| crystal | space group | case | experiment | method | remark | heat of formation [eV/atom] |
|---|---|---|---|---|---|---|
| Li2Hg3 | P4/mbm | - | - | PBEsol | - | -0.33 |
| EuIr2As2 | P4/nmm, No. 129 | - | - | r²SCAN | - | -0.74 |
| AlSi2P5 | P21 | - | - | r²SCAN | - | -0.27 |
| Cu3NbS4 | I-42m, No. 121 | - | - | r²SCAN | - | -0.68 |
| TaNbMo | P3m1 | - | - | AM05 | - | -0.08 |
| NiAl | P-6m2 | - | NiAl (B2, Pm-3m): formation enthalpy -120 kJ/mol | r²SCAN | - | -0.46 |
| Na2MgP | P4/nmm, No. 129 | - | - | PBEsol | - | -0.44 |
| Ca2SnH2 | I4/mmm, No. 139 | - | - | r²SCAN | - | -0.70 |
| Th4U3Tc3 | P6_3mc, No. 186 | ISPIN = 1 | - | r²SCAN | - | -0.02 |
| Rb3SBr | R3c, No. 161 | - | - | r²SCAN | - | -1.45 |
| Tl2ScTa3O10 | Cm | - | - | r²SCAN | - | -2.79 |
| HfZrCO | P4/mmm, No. 123 | - | - | PBE | - | -1.68 |
| Lu2Bi2Hf3S12 | C2/m, No. 12 | - | - | r2SCAN+rVV10 | - | -1.53 |
| HgCl2 | R-3m, No. 166 | - | HgCl2 (Pnma): formation enthalpy -53.6 kcal/mol (298 K) | r2SCAN+rVV10 | - | -0.82 |
| ordered Cd0.5Zn0.5Se | P-4m2, No. 115 | - | - | WC | - | -0.61 |
| MnV2O5 | Cc | - | - | r2SCAN+U | - | -2.34 |
| HfSTe | P3m1, No. 156 | - | - | SevenNet-l3i5 (machine-learned potential) | doubtful: it includes the strain energy of another functional's geometry | -1.19 |
| MnCr2V3O6(OH)6 | P1 | - | - | r²SCAN | - | -1.95 |
| Na4AgAu | P4/mcc, No. 124 | - | - | r²SCAN | - | -0.15 |
| Sr2SiS4 | P2_1/m, No. 11 | - | - | r2SCANh | - | -1.85 |
| RbPt2 | Cmmm, No. 65 | - | - | r²SCAN | - | -0.28 |
| Cs2TlGaF6 | Fm-3m, No. 225 | - | - | HSE06 | - | -2.70 |
| NaCuZnF6 | R-3, No. 148 | - | - | r²SCAN | - | -2.28 |
| KNb3O8 | Cmcm | - | - | r²SCAN | - | -2.85 |